First-principles data

Calculations on PaCeAsN₂ [I4mm] with DFT-r2SCAN yield an electron density-of-states effective mass of 14 m₀, a conduction-band effective DOS at 300 K of 1.3e+21 cm^-3, an energy offset of the second conduction band from the first of 0.00 eV, a mh of 0.64 m₀, a mdh* of 1.7 m₀ and an effective density of states in the valence band at 300 K of 5.4e+19 cm^-3.

Calculations on Y2FeCrO6 [P21/c] with DFT-r2SCAN yield a maximum magnetic moment on an individual atom of 3.86 μ_B, a μ0M of 0.21 T and an energy advantage of parallel spin alignment over the best alternative arrangement of -77 meV per magnetic atom.

Calculations on Na3MoO3F3 [R3] with r2SCAN shifted to the HSE06 gap yield an ordinary refractive index at 589 nm of 1.78 and a real part of the refractive index for E ∥ c at 589 nm of 1.58.

With DFT-r2SCAN, we obtain for ZrCu2As2 [P-3m1] a reflection dip wavelength λ_dip of 650 nm and a reflectivity at the dip of 44 %.

Calculations on GaIrFeHf [F4̄3m] with vdW-DF-cx yield a density of states within about 0.4 eV of the Fermi energy of 0.333 states/eV per atom.

With r2SCAN+rVV10+SOC, we obtain for MoB [I41/amd] (+2% uniaxial strain along [001]) a density of states within about 0.2 eV of the Fermi energy of 0.322 states/eV per atom.

With DFT-r2SCAN, we obtain for V₃Nb₂B₆ [Cmmm] an unscreened plasma frequency of 4.21 eV, an rms electron group velocity at EF of 4.33 ×10⁵ m/s, a λ × ρ0 of 12.7 ×10⁻¹⁶ Ω m², an ωp,min of 3.67 eV, a Drude plasma energy (maximum over directions) of 4.57 eV and a ρ × λ (best axis) of 10.4 ×10⁻¹⁶ Ω m².

With DFT-r2SCAN, we obtain for SnRu₂La₅ [I4/mcm] a Sn 5s orbital occupancy per atom of 1.4, a band center ε_5s − EF of occupied Sn states of -7.13 eV, a Sn 5p orbital occupancy per atom of 3.0 and a band center ε_5p − EF of occupied Sn states of -1.71 eV.

Calculations on CuHPO₃·2H₂O [P2₁2₁2₁] with DFT-r2SCAN yield a Néel temperature of 23 K, a MFA critical temperature Tc of 38 K, an asymptotic Curie temperature of -48 K, a spin-wave bandwidth of 22 meV, a fastest spin-wave speed of 10 km s⁻¹ and a minimum spin-wave velocity of 5.6 km s⁻¹.

With r2SCAN+rVV10, we obtain for TcHgO₄F [C2/m] an electron effective mass perpendicular to the bc plane of 0.84 m₀, a conduction-band effective mass along c of 3.6 m₀ and an electron m* (∥ b) of 4.1 m₀.

With DFT-HSE06, we obtain for SrSbVO₅ [P1̄] (-3% isotropic strain within the (100) plane) a theoretical min. direct gap of 3.580 eV, a strain energy Es of 6.627 meV per atom and a mean in-plane normal stress in the tension-positive convention of -2.028 GPa.

Calculations on the (101) facet of bct Sn [I4/mmm] (7.7 Å thick layer) with DFT-HSE06 yield a WF of 3.85 eV. When Sn (β, I41/amd) is measured, the work function is 4.39 eV (photoelectric threshold).

With r2SCAN+rVV10 with HSE06 band edges, we obtain for β-W(100)/rhombohedral Fe₂O₃(101̄1) (remark: this method failed a lab check: a barrier's change between two metals on one substrate) an electron injection barrier of 1.21 eV and a hole injection barrier of 2.23 eV.

With r2SCAN+rVV10 with HSE06 band edges, we obtain for BiI₃/SnSe₂ bilayer (remark: this method failed a lab check: barrier for holes) a barrier height for holes going from SnSe₂ to BiI₃ of 0.312 eV.

Calculations on UAgCa₂S₅ [Cmc2₁] with r2SCAN shifted to the HSE06 gap yield a refractive index in the long-wavelength limit of 2.49, an ε∞ of 6.18, a refractive index at 589 nm of 2.78, a long-wavelength birefringence of 0.227, an optical birefringence at 589 nm of 0.426 and an E_onset (direct absorption, α = 1/μm) of 2.02 eV.

Calculations on Cu3Ag4 [I4/mmm] with DFT-r2SCAN yield a real permittivity ε′ at 633 nm of -14 and an optical dielectric constant (imaginary part, 633 nm) of 3.8.

Calculations on ScYSrTe₄ [P2/m] (+0.8% isotropic strain within the (001) plane) with PET-OMAD-S (machine-learned potential) yield an average volume per atom of 34.8 A^3/atom.

Calculations on La2Cu2Zn [C2/c] with DFT-r2SCAN yield a Zn 3d orbital occupancy per atom of 9.9 and a band center ε_3d − EF of occupied Zn states of -7.13 eV.

With DFT-HSE06, we obtain for YbTm₂Se₄ [Pnma] (remark: 4f levels left out) a theoretical energy gap of 1.04 eV.

With DFT-r2SCAN, we obtain for MnV4S8 [P63/mmc] an average Bader charge of Mn of 1.30 e, an average Bader charge of V of 1.47 e and an average Bader charge of S of -0.90 e.

With DFT-r2SCAN, we obtain for the (116) facet of Al₂Ga₃ZnAs₆ [P4̄m2] a WF of 5.34 eV.

Calculations on CsK2LiH4 [Cmcm] with DFT-r2SCAN yield an energy separation ΔE to the next valence band of 0.00 eV.

Calculations on GaIr₃Ca₂ [R3̄m] with DFT-r2SCAN yield a bulk modulus K of 149 GPa.

Calculations on the (010) facet of Sn₅Se₆ [C2/m] (18.4 Å thick layer) with TM (remark: doubtful: it includes the strain energy of another functional's geometry) yield a surface energy γ of 0.49 J/m².